Computed values

Q: What does the learned potential PET-MAD, at its own relaxed structure and not DFT's give for Sn<sub>2</sub>PO<sub>4</sub>F in P2<sub>1</sub>/c?
A: The MLIP-relaxed volume is 17.05 Å3/atom, the formation energy ΔE<sub>f</sub> with structures relaxed and evaluated by a machine-learned interatomic potential is -2.049 eV per atom and the ML-potential decomposition energy (negative if stable, all structures relaxed with the same potential) is 23 meV/atom.